{"compound": "Al2Ca3P4", "space_group": "Pnnm", "method": "r²SCAN", "strongest IR peak position [1/cm]": 324, "intensity of the strongest infrared line [km/mol]": 1512, "total intensity of the IR-active modes [km/mol]": 5475, "maximum polar-mode LO frequency ωLO [1/cm]": 447}